DFT results

| crystal | symmetry | method | result |
|---|---|---|---|
| SrTiIrO6 | P312 | r2SCAN | energy offset ΔE to the next same-spin valence band 0.13 eV |
| CaBiFeO5 | P2_1/c | r2SCAN+U | energy offset ΔE to the next same-spin valence band 0.24 eV |
| Pu3SeBr7 | P3m1 | r2SCAN+rVV10 | energy offset ΔE to the next same-spin valence band 0.00 eV; absolute energy difference between the majority- and minority-spin VBMs 1.33 eV |
| La2MgMoO6 | P-1 | r2SCAN+U | energy offset ΔE to the next same-spin valence band 0.00 eV |
| Ti15VO24 | P1 | r2SCAN+U | energy offset ΔE to the next same-spin valence band 0.01 eV |
| KNiNpS3 | Cmcm | r2SCAN | energy offset ΔE to the next same-spin valence band 0.05 eV |
| Li3FeV(P2O7)2 | P1 | r2SCAN+U | energy offset ΔE to the next same-spin valence band 2.07 eV; absolute energy difference between the majority- and minority-spin VBMs 0.50 eV |
| Tl2Mn(SeO4)2·6H2O | P21/c | r2SCAN+U | energy offset ΔE to the next same-spin valence band 0.00 eV; absolute energy difference between the majority- and minority-spin VBMs 1.30 eV |
| VS2 | P-6m2 | r2SCAN+rVV10 | energy offset ΔE to the next same-spin valence band 0.74 eV |
| CuSeO4·H2O | P-1 | r2SCAN | energy offset ΔE to the next same-spin valence band 0.26 eV |
| KFeMo2O8 | P-3m1 | r2SCAN+U | energy offset ΔE to the next same-spin valence band 0.01 eV |
| CsTlFe2Cl8 | C2/m | r2SCAN+U+rVV10 | energy offset ΔE to the next same-spin valence band 0.00 eV |